Calculated properties

Calculations on SrLaZnTaO6 (F-43m) with DFT (PBEsol) yield a unit-cell volume of 506.5 Å³, a number of formula units Z of 4 and a volume per atom of 12.66 Å³.